Simulation summary

AuSc7In8F48 (R-3) | PBE0 (remark: the magnetic order is undecided) | M_tot 2.00 μB per formula unit
YMn2Ga4 (#139) | HSEsol (remark: other calculations of this phase find no net moment) | M_tot 6.86 μB per formula unit
Na3Ag4Fe2Cr3O16 (#8) | r2SCAN+U | M_tot 1.00 μB per formula unit
SrZnNiO3 (#12) | r2SCAN+U | M_tot 0.00 μB per formula unit
Li3BO3 (#176) | r2SCAN+rVV10 | M_tot 0.00 μB per formula unit
KOH·2H2O (P4mm) | DFT (r2SCAN) | M_tot 0.00 μB per formula unit
NaMnTi3O8 (Cm) | DFT (r2SCAN) (remark: another spin order may be lower) | M_tot 3.99 μB per formula unit
CoNiCu2 (#156) | DFT (r2SCAN) (remark: another spin order may be lower) | M_tot 2.27 μB per formula unit